Crystal	Space group	System	Method	Remark	Result
Dy2OS2	P21/c	Tm on Dy's site, site 4e at 0.08 0.14 0.32	r²SCAN with HSE06 band edges	4f levels left out	transition level above valence band (+1/0) 0.09 eV; transition level below conduction band (+1/0) 3.46 eV
YCuTe2	P3m1	interstitial H	r²SCAN+rVV10 with HSE06 band edges	-	transition level above valence band (+1/-1) 0.27 eV; transition level below conduction band (+1/-1) 0.86 eV
monoclinic HfO2	P21/c	Ta on Hf's site next to interstitial N	DFT-r2SCAN	Ta_Hf–N_i can rearrange into a lower defect	transition level above valence band (+4/+3) 0.21 eV; transition level above valence band (+3/+2) 0.99 eV; transition level above valence band (+2/0) 1.41 eV; transition level above valence band (-3/-4) 4.81 eV
ZnInPS	R3m	S vacancy	DFT-HSE06	further charges may be stable	transition level above valence band (+2/0) 0.71 eV; transition level below conduction band (+2/0) 0.99 eV
Ba2AsSe3Br	No. 62	Ge atom occupying an As lattice site	r²SCAN+rVV10 with HSE06 band edges	-	transition level above valence band (0/-1) 1.01 eV; transition level below conduction band (0/-1) 1.58 eV
amorphous Ta2O5	-	Sc on Ta's site, mean over sites	DFT-r2SCAN	the same calculation in HSE06 failed its lab check; a learned potential made the glass	transition level above valence band (0/-1) 1.26 eV; transition level above valence band (-1/-2) 0.63 eV; transition level above valence band (0/-2) 0.94 eV
CaTa2O21P6	No. 12	Ta-on-Ca antisite	r²SCAN with HSE06 band edges	further charges may be stable	transition level above valence band (+3/+2) 3.32 eV; transition level below conduction band (+3/+2) 1.50 eV
calcium scandate	No. 63	Zr atom occupying a Sc lattice site	DD-RSH-CAM	further charges may be stable	transition level above valence band (+1/0) 5.37 eV; transition level below conduction band (+1/0) 0.54 eV
PtTeSe4	No. 12	Al atom occupying a Te lattice site	DFT-HSE06	-	transition level above valence band (0/-1) 0.00 eV; transition level below conduction band (0/-1) 0.43 eV
ZnCu2GeSe2S2	No. 31	F atom occupying a S lattice site, 2a position with (x, y, z) = (0, 0.34, 0.11)	r²SCAN with HSE06 band edges	-	transition level above valence band (+1/-1) 0.73 eV; transition level below conduction band (+1/-1) 0.72 eV
hexagonal yttrium oxide	No. 164	O self-interstitial	DFT-HSE06	further charges may be stable	transition level above valence band (+2/0) 0.02 eV; transition level below conduction band (+2/0) 5.73 eV; transition level above valence band (0/-2) 2.70 eV; transition level below conduction band (0/-2) 3.04 eV
alpha-Al2O3	R-3c	Cl on O's site next to N on O's site	DFT-HSE06	-	transition level above valence band (+2/+1) 1.11 eV; transition level below conduction band (+2/+1) 6.99 eV; transition level above valence band (+1/0) 2.63 eV; transition level below conduction band (+1/0) 5.48 eV
rutile tin dioxide	-	Nb atom occupying a Sn lattice site	r²SCAN with HSE06 band edges	further charges may be stable	transition level above valence band (+1/0) 2.65 eV
zinc-blende GaAs	F-43m	Mg on Ga's site next to interstitial H	DFT-HSE06	-	transition level above valence band (0/-2) 1.29 eV; transition level below conduction band (0/-2) 0.05 eV
Ba2Sc2B4O11	No. 15	vacancy on the B sublattice, Wyckoff position 8f (0.05, 0.33, 0.91)	r²SCAN with HSE06 band edges	-	transition level above valence band (-1/-3) 2.75 eV; transition level below conduction band (-1/-3) 2.57 eV
silver magnesium indium selenide AgMg2InSe4	No. 121	Al atom occupying a Mg lattice site	r²SCAN+rVV10 with HSE06 band edges	-	transition level above valence band (+1/0) 2.18 eV; transition level below conduction band (+1/0) 0.04 eV
baddeleyite (zirconia)	-	Ta atom occupying a Zr lattice site next to a Ga atom occupying a Zr lattice site	DFT-HSE06	-	transition level above valence band (+1/0) 0.55 eV; transition level below conduction band (+1/0) 4.65 eV; transition level above valence band (0/-1) 4.81 eV; transition level below conduction band (0/-1) 0.40 eV
silver hafnium fluoride Ag2HfF6	No. 189	Nb atom occupying a Hf lattice site	r²SCAN with HSE06 band edges	further charges may be stable	transition level above valence band (+1/0) 3.16 eV
tricadmium silicate	No. 129	H interstitial defect	r²SCAN with HSE06 band edges	-	transition level above valence band (+1/0) 2.50 eV; transition level below conduction band (+1/0) 0.02 eV
ScIn(BO3)2	R-3	interstitial O	r²SCAN with HSE06 band edges	-	transition level above valence band (+2/+1) 0.21 eV; transition level below conduction band (+2/+1) 5.76 eV; transition level above valence band (+1/0) 0.95 eV; transition level below conduction band (+1/0) 5.03 eV; transition level above valence band (0/-2) 2.65 eV; transition level below conduction band (0/-2) 3.32 eV
Te3SeO8	P-1	N on O's site, site 2i at 0.24 0.97 0.43	r²SCAN+rVV10 with HSE06 band edges	-	transition level above valence band (+3/+2) 1.01 eV; transition level below conduction band (+3/+2) 2.95 eV
rhombohedral perovskite lanthanum aluminate	-	Zr atom occupying a La lattice site	r²SCAN with HSE06 band edges	-	transition level above valence band (+1/0) 4.45 eV; transition level below conduction band (+1/0) 0.87 eV; transition level above valence band (0/-1) 5.29 eV; transition level below conduction band (0/-1) 0.02 eV
barium lanthanum tantalum oxide Ba2LaTaO6	No. 14	La-on-Ta antisite	r²SCAN with HSE06 band edges	further charges may be stable	transition level above valence band (0/-1) 1.35 eV; transition level below conduction band (0/-1) 3.74 eV; transition level above valence band (-1/-2) 1.36 eV; transition level below conduction band (-1/-2) 3.73 eV
hafnon (hafnium silicate)	-	Mo atom occupying a Si lattice site	r²SCAN with HSE06 band edges	-	transition level above valence band (-1/-3) 6.36 eV; transition level below conduction band (-1/-3) 0.88 eV; transition level above valence band (-3/-4) 6.63 eV; transition level below conduction band (-3/-4) 0.61 eV
ordered Zr0.5Ti0.5O2	No. 13	Ti self-interstitial	DD-RSH-CAM	further charges may be stable	transition level above valence band (+4/+3) 3.64 eV; transition level below conduction band (+4/+3) 1.99 eV; transition level above valence band (+3/+2) 4.07 eV; transition level below conduction band (+3/+2) 1.56 eV
strontium hexafluorozirconate	No. 67	Al atom occupying a Zr lattice site	DFT-HSE06	-	transition level above valence band (0/-1) 1.88 eV; transition level below conduction band (0/-1) 6.84 eV
PbIBr	Pnma	interstitial I	r²SCAN+rVV10 with HSE06 band edges	further charges may be stable	transition level above valence band (+3/+2) 0.09 eV; transition level below conduction band (+3/+2) 3.17 eV; transition level above valence band (+2/+1) 0.37 eV; transition level below conduction band (+2/+1) 2.88 eV; transition level above valence band (+1/-1) 1.96 eV; transition level below conduction band (+1/-1) 1.29 eV
ordered Ga1.5Al0.5O3	No. 2	Al self-interstitial	r²SCAN with HSE06 band edges	further charges may be stable	transition level above valence band (+3/+1) 3.96 eV; transition level below conduction band (+3/+1) 0.68 eV
zinc gallium selenide	No. 111	Se-on-Zn antisite	DD-RSH-CAM	-	transition level above valence band (-1/-2) 2.22 eV; transition level below conduction band (-1/-2) 0.38 eV
calcium bismuth fluoride Ca5Bi3F	No. 140	H interstitial defect	DD-RSH-CAM	-	transition level above valence band (0/-1) 0.00 eV; transition level below conduction band (0/-1) 0.42 eV
orthorhombic barium disilicide	-	N atom occupying a Si lattice site, direct coordinates 0.2 0.25 0.47, Wyckoff symbol 4c	r²SCAN with HSE06 band edges	further charges may be stable	transition level above valence band (+1/-1) 1.12 eV; transition level below conduction band (+1/-1) 0.16 eV
intermetallic Hf2RuPdBi2	No. 122	C atom occupying a Bi lattice site	r²SCAN with HSE06 band edges	further charges may be stable	transition level above valence band (+2/+1) 0.17 eV; transition level below conduction band (+2/+1) 0.38 eV; transition level above valence band (+1/0) 0.45 eV; transition level below conduction band (+1/0) 0.10 eV